Calculations on orthorhombic Ba2CuIr (Amm2) with r2SCAN yield an interband contribution to ε2 at 3 eV of 9.3 and an interband contribution to ε2 at 5 eV of 5.1.